Calculated properties

Within r2SCAN meta-GGA, MnNi2ZnN (space group P4/mmm) is found to have an EFG V_zz (N) of -2.49 ×10²¹ V/m², a η of the EFG at N of 0.00, an absolute value of eQV_zz/h at the nitrogen nucleus of 1.23 MHz and a position of the highest-frequency peak in the nitrogen NQR spectrum of 0.924 MHz. monoclinic KCuTiSeS2 (space group P21/m, no. 11) was studied in r2SCAN meta-GGA, where its EFG V_zz (K) equals -1.40 ×10²¹ V/m², its η of the EFG at K equals 0.44, its absolute value of eQV_zz/h at the potassium nucleus equals 2.04 MHz, its position of the highest-frequency peak in the potassium NQR spectrum equals 1.06 MHz, its EFG V_zz (Cu) equals 0.84 ×10²¹ V/m² and its η of the EFG at Cu equals 0.25. Within r2SCAN meta-GGA, Ba2MgUO6 (space group Fm-3m) is found to have an EFG V_zz (Ba) of 0.00 ×10²¹ V/m², an EFG V_zz (Mg) of 0.00 ×10²¹ V/m², an EFG V_zz (U) of 0.00 ×10²¹ V/m², an EFG V_zz (O) of 0.66 ×10²¹ V/m², a η of the EFG at O of 0.00 and an absolute value of eQV_zz/h at the oxygen nucleus of 0.406 MHz. 2H-WTe2 (space group P63/mmc) was studied in r2SCAN+rVV10, where its EFG V_zz (W) equals -19.9 ×10²¹ V/m², its η of the EFG at W equals 0.00, its EFG V_zz (Te) equals -16.8 ×10²¹ V/m² and its η of the EFG at Te equals 0.00. tetragonal CoGa2 (space group I4/mmm, no. 139) was studied in r2SCAN meta-GGA, where its EFG V_zz (Co) equals -3.03 ×10²¹ V/m², its η of the EFG at Co equals 0.06, its absolute value of eQV_zz/h at the cobalt nucleus equals 30.8 MHz and its position of the highest-frequency peak in the cobalt NQR spectrum equals 6.60 MHz. tetragonal Sc2TiAlN (space group P4/mmm, no. 123) was studied in r2SCAN meta-GGA, where its EFG V_zz (N) equals -1.13 ×10²¹ V/m², its η of the EFG at N equals 0.00, its absolute value of eQV_zz/h at the nitrogen nucleus equals 0.559 MHz and its position of the highest-frequency peak in the nitrogen NQR spectrum equals 0.420 MHz. Within r2SCAN meta-GGA, monoclinic Nb2V4C3P3 (space group C2/c, no. 15) is found to have an EFG V_zz (Nb) of -1.65 ×10²¹ V/m², a η of the EFG at Nb of 0.39, an absolute value of eQV_zz/h at the niobium nucleus of 12.8 MHz and a position of the highest-frequency peak in the niobium NQR spectrum of 2.10 MHz. ilmenite-type CuVO3 (space group R-3, no. 148) was studied in r2SCAN meta-GGA, where its EFG V_zz (Cu) equals 1.60 ×10²¹ V/m², its η of the EFG at Cu equals 0.00, its absolute value of eQV_zz/h at the copper nucleus equals 8.52 MHz, its position of the highest-frequency peak in the copper NQR spectrum equals 4.26 MHz, its EFG V_zz (V) equals 3.78 ×10²¹ V/m² and its η of the EFG at V equals 0.00. trigonal YRhTeO6 (space group P-31c, no. 163) was studied in r2SCAN meta-GGA, where its EFG V_zz (Y) equals -3.54 ×10²¹ V/m², its η of the EFG at Y equals 0.00, its EFG V_zz (Rh) equals -2.10 ×10²¹ V/m², its η of the EFG at Rh equals 0.00, its EFG V_zz (Te) equals 4.95 ×10²¹ V/m² and its η of the EFG at Te equals 0.00. monoclinic Ag2CrV2S6 (space group C2/m, no. 12) was studied in r2SCAN meta-GGA, where its EFG V_zz (Ag) equals -20.9 ×10²¹ V/m², its η of the EFG at Ag equals 0.01, its EFG V_zz (Cr) equals 2.52 ×10²¹ V/m², its η of the EFG at Cr equals 0.08, its absolute value of eQV_zz/h at the chromium nucleus equals 9.14 MHz and its position of the highest-frequency peak in the chromium NQR spectrum equals 4.57 MHz. trigonal TlPdGaF6 (space group P312, no. 149) was studied in r2SCAN meta-GGA, where its EFG V_zz (F) equals -8.65 ×10²¹ V/m² and its η of the EFG at F equals 0.73. monoclinic La4AuTeSe2 (space group P2/m, no. 10) was studied in r2SCAN+rVV10, where its EFG V_zz (Te) equals 2.61 ×10²¹ V/m² and its η of the EFG at Te equals 0.30. Ti4NbRh5 (space group P4/mmm) was studied in r2SCAN meta-GGA, where its EFG V_zz (Nb) equals -2.13 ×10²¹ V/m², its η of the EFG at Nb equals 0.00, its absolute value of eQV_zz/h at the niobium nucleus equals 16.5 MHz and its position of the highest-frequency peak in the niobium NQR spectrum equals 2.75 MHz. Within r2SCAN meta-GGA, orthorhombic InGa2 (space group Cmmm, no. 65) is found to have an EFG V_zz (In) of -1.80 ×10²¹ V/m², a η of the EFG at In of 0.05, an absolute value of eQV_zz/h at the indium nucleus of 33.7 MHz and a position of the highest-frequency peak in the indium NQR spectrum of 5.61 MHz. CsErP4O12 (space group P21/c) was studied in r2SCAN meta-GGA, where its EFG V_zz (Cs) equals -6.44 ×10²¹ V/m², its η of the EFG at Cs equals 0.39, its absolute value of eQV_zz/h at the cesium nucleus equals 0.534 MHz and its position of the highest-frequency peak in the cesium NQR spectrum equals 0.113 MHz. Zr4C3N (space group Pm-3m) was studied in r2SCAN meta-GGA, where its EFG V_zz (C) equals -0.23 ×10²¹ V/m², its η of the EFG at C equals 0.00 and its EFG V_zz (N) equals 0.00 ×10²¹ V/m². Within r2SCAN meta-GGA, tetragonal SrNiGe2Si (space group I4mm, no. 107) is found to have an EFG V_zz (Sr) of 2.32 ×10²¹ V/m², a η of the EFG at Sr of 0.00, an absolute value of eQV_zz/h at the strontium nucleus of 17.1 MHz, a position of the highest-frequency peak in the strontium NQR spectrum of 2.86 MHz, an EFG V_zz (Ni) of -1.99 ×10²¹ V/m² and a η of the EFG at Ni of 0.00. Within r2SCAN+rVV10, Ag2Pd3Te8 (space group C2/m) is found to have an EFG V_zz (Ag) of 4.15 ×10²¹ V/m² and a η of the EFG at Ag of 0.10. rhombohedral Ca2Ni16Ga (space group R3m, no. 160) was studied in r2SCAN meta-GGA, where its EFG V_zz (Ga) equals 0.58 ×10²¹ V/m², its η of the EFG at Ga equals 0.00, its absolute value of eQV_zz/h at the gallium nucleus equals 2.40 MHz and its position of the highest-frequency peak in the gallium NQR spectrum equals 1.20 MHz. tetragonal Fe2Al (space group I4/mmm, no. 139) was studied in r2SCAN meta-GGA, where its EFG V_zz (Fe) equals 0.54 ×10²¹ V/m², its η of the EFG at Fe equals 0.00, its EFG V_zz (Al) equals -1.14 ×10²¹ V/m², its η of the EFG at Al equals 0.00, its absolute value of eQV_zz/h at the aluminum nucleus equals 4.04 MHz and its position of the highest-frequency peak in the aluminum NQR spectrum equals 1.21 MHz. tetragonal TiFeCo2 (space group P4/mmm, no. 123) was studied in r2SCAN meta-GGA, where its EFG V_zz (Co) equals -1.89 ×10²¹ V/m², its η of the EFG at Co equals 0.06, its absolute value of eQV_zz/h at the cobalt nucleus equals 19.2 MHz and its position of the highest-frequency peak in the cobalt NQR spectrum equals 4.11 MHz. orthorhombic BaNiCuAl5 (space group Imm2, no. 44) was studied in r2SCAN meta-GGA, where its EFG V_zz (Ba) equals 9.04 ×10²¹ V/m², its η of the EFG at Ba equals 0.49, its absolute value of eQV_zz/h at the barium nucleus equals 51.6 MHz, its position of the highest-frequency peak in the barium NQR spectrum equals 26.8 MHz, its EFG V_zz (Ni) equals -1.40 ×10²¹ V/m² and its η of the EFG at Ni equals 0.54. ScRh5Ga4 (space group P4/mmm) was studied in r2SCAN meta-GGA, where its EFG V_zz (Sc) equals 1.25 ×10²¹ V/m², its η of the EFG at Sc equals 0.00, its absolute value of eQV_zz/h at the scandium nucleus equals 6.65 MHz and its position of the highest-frequency peak in the scandium NQR spectrum equals 1.43 MHz. hexagonal Mg4Ir2SnGe (space group P-6m2, no. 187) was studied in r2SCAN meta-GGA, where its EFG V_zz (Sn) equals 33.8 ×10²¹ V/m², its η of the EFG at Sn equals 0.00, its EFG V_zz (Ge) equals 15.5 ×10²¹ V/m², its η of the EFG at Ge equals 0.00, its absolute value of eQV_zz/h at the germanium nucleus equals 73.5 MHz and its position of the highest-frequency peak in the germanium NQR spectrum equals 12.2 MHz.